Calculated properties

tetragonal CePtGa₃ (No. 107)
functional: DFT-r2SCAN
resistivity–mean free path product along the worst axis: 21.5 ×10⁻¹⁶ Ω m²

monoclinic La₂Pd₃Al₉ (No. 15)
functional: DFT-r2SCAN
resistivity–mean free path product along the worst axis: 47.6 ×10⁻¹⁶ Ω m²

Sc4C2BiSb (P-6m2)
functional: DFT-r2SCAN
resistivity–mean free path product along the worst axis: 272 ×10⁻¹⁶ Ω m²

tetragonal Ti₈Bi (No. 139)
functional: DFT-r2SCAN
resistivity–mean free path product along the worst axis: 17.6 ×10⁻¹⁶ Ω m²

SrAu12Al6 (R-3m)
functional: DFT-r2SCAN
resistivity–mean free path product along the worst axis: 18.4 ×10⁻¹⁶ Ω m²

Pd4SbTe (Cmc21)
functional: DFT-r2SCAN
resistivity–mean free path product along the worst axis: 57.2 ×10⁻¹⁶ Ω m²

orthorhombic Ca₂Ga₅Sn (No. 63)
functional: DFT-r2SCAN
resistivity–mean free path product along the worst axis: 32.5 ×10⁻¹⁶ Ω m²

orthorhombic NbAl (No. 65)
functional: DFT-r2SCAN
resistivity–mean free path product along the worst axis: 14.6 ×10⁻¹⁶ Ω m²

Ta2NbRu3 (P4/mmm)
functional: DFT-r2SCAN
resistivity–mean free path product along the worst axis: 15.3 ×10⁻¹⁶ Ω m²

tetragonal Mg₃Rh₅P₂ (No. 127)
functional: DFT-r2SCAN
resistivity–mean free path product along the worst axis: 52.4 ×10⁻¹⁶ Ω m²

orthorhombic Zr₅NbRu₆ (No. 71)
functional: DFT-r2SCAN
resistivity–mean free path product along the worst axis: 17.4 ×10⁻¹⁶ Ω m²

tetragonal Sr₄As₂N (No. 139)
functional: r2SCAN+rVV10
resistivity–mean free path product along the worst axis: 74.8 ×10⁻¹⁶ Ω m²
degree of transport spin polarisation: -43 %

Rh5Zn4Sn (P4/mmm)
functional: DFT-r2SCAN
resistivity–mean free path product along the worst axis: 24.9 ×10⁻¹⁶ Ω m²

tetragonal Ta₅Nb₄Pd (No. 123)
functional: DFT-r2SCAN
resistivity–mean free path product along the worst axis: 13.1 ×10⁻¹⁶ Ω m²

CaScPd (P4/nmm)
functional: DFT-r2SCAN
resistivity–mean free path product along the worst axis: 21.6 ×10⁻¹⁶ Ω m²

hexagonal TaNiIr (No. 194)
functional: DFT-r2SCAN
resistivity–mean free path product along the worst axis: 38.9 ×10⁻¹⁶ Ω m²

CaIr4Ge2 (P42/mnm)
functional: DFT-r2SCAN
resistivity–mean free path product along the worst axis: 25.8 ×10⁻¹⁶ Ω m²

CeFe3B2 (Cmmm)
functional: DFT-r2SCAN
resistivity–mean free path product along the worst axis: 18.7 ×10⁻¹⁶ Ω m²
degree of transport spin polarisation: 3 %

Zr8ZnSn2 (C2/m)
functional: DFT-r2SCAN
resistivity–mean free path product along the worst axis: 22.2 ×10⁻¹⁶ Ω m²
degree of transport spin polarisation: -1 %

rhombohedral Ce₃Nd₄PmN₈ (No. 166)
functional: DFT-r2SCAN
resistivity–mean free path product along the worst axis: 41.7 ×10⁻¹⁶ Ω m²

rhombohedral SrW₆S₈ (No. 148)
functional: DFT-r2SCAN
resistivity–mean free path product along the worst axis: 50.4 ×10⁻¹⁶ Ω m²

tetragonal LaInSn₆ (No. 123)
functional: DFT-r2SCAN
resistivity–mean free path product along the worst axis: 19.3 ×10⁻¹⁶ Ω m²

monoclinic La₃Pt₄Ga₇ (No. 12)
functional: DFT-r2SCAN
resistivity–mean free path product along the worst axis: 32.2 ×10⁻¹⁶ Ω m²

orthorhombic Ca₃Zn₈ (No. 71)
functional: DFT-r2SCAN
resistivity–mean free path product along the worst axis: 16.2 ×10⁻¹⁶ Ω m²